DFT results

| formula | space group | theory | result |
|---|---|---|---|
| TiFeAl | I4mm | PBEsol | cell volume 80.01 Å³; number of formula units Z 2 |
| hexagonal diamond Si | P63/mmc | PBE | cell volume 82.01 Å³; number of atoms in the cell 4; volume per atom 20.50 Å³ |
| Li3GdAg4 | Im-3m | PBEsol | cell volume (Z = 2) 296.3 Å³ |
| SrPd2Al | Pmmn | PET-OMat-S (machine-learned potential) | cell volume 181.3 Å³; number of atoms in the cell 8; volume per atom 22.66 Å³ |
| BiOI | Pnma | PBEsol+D3 | cell volume (12 atoms) 292.4 Å³; volume per atom 24.37 Å³ |
| IrGa2 | Fm-3m | LDA | cell volume (12 atoms) 196.5 Å³ |
| SrO2 | I4/mmm | r2SCAN+rVV10 | cell volume (6 atoms) 82.26 Å³ |
| TaAlGe | I4mm | SCAN | cell volume (Z = 2) 95.72 Å³ |